Computed values

With HSEsol, we obtain for orthorhombic BaIn₂La₂Se₇ [Pbam, no. 55] an E_f of -1.7 eV atom⁻¹.

With r2SCAN+rVV10, we obtain for monoclinic I₇Na₃Th [Cm, no. 8] an E_f of -1.4 eV atom⁻¹.

Calculations on hexagonal Ga₃RuSc₃Si₂ [P6̄2m, no. 189] with r2SCAN yield an E_f of -0.7 eV atom⁻¹.

With r2SCAN, we obtain for SrAu6Si [R-3m] an E_f of -0.3 eV atom⁻¹.

Calculations on Ba2Al3 [C2/c] with r2SCAN yield an E_f of -0.2 eV atom⁻¹.

With r2SCAN+U, we obtain for monoclinic La₂NiO₆Pd [C2/m, no. 12] an E_f of -2.4 eV atom⁻¹.

Calculations on cubic CuGaIrNi [F4̄3m, no. 216] with r2SCAN yield an E_f of -0.2 eV atom⁻¹.

With r2SCAN, we obtain for monoclinic BrCeH₂S₂ [P2₁/m, no. 11] an E_f of -1.3 eV atom⁻¹.

With r2SCAN+rVV10, we obtain for monoclinic Al₂Br₈Pt [C2/m, no. 12] an E_f of -1.0 eV atom⁻¹.

With BLYP, we obtain for orthorhombic AgS₃Sb [Cmcm, no. 63] (remark: doubtful: it includes the strain energy of another functional's geometry) an E_f of 0.0 eV atom⁻¹.

Calculations on rhombohedral BaH₂Ni₃O₁₀V₂ [R3̄m, no. 166] with r2SCAN+U yield an E_f of -2.0 eV atom⁻¹.

With r2SCAN, we obtain for rhombohedral aluminium oxide (Al₂O₃) [R3̄, no. 148] an E_f of -3.2 eV atom⁻¹. When Al2O3 (phase not stated) is measured, the formation enthalpy is -1676 kJ/mol, or -3.474 eV/atom (298.15 K).

Calculations on triclinic C₁₄H₁₃N₃O₄S₂ [P1̄, no. 2] with r2SCAN+rVV10 yield an E_f of -0.2 eV atom⁻¹.

Calculations on monoclinic ZnCO₃·5H₂O [P2₁/c, no. 14] with r2SCAN+rVV10 yield an E_f of -1.2 eV atom⁻¹.

With r2SCAN, we obtain for MgNi3Ga2 [P6/mmm] an E_f of -0.3 eV atom⁻¹.

With r2SCAN, we obtain for orthorhombic Ba₂MoN₂ [Cmcm, no. 63] an E_f of -0.6 eV atom⁻¹.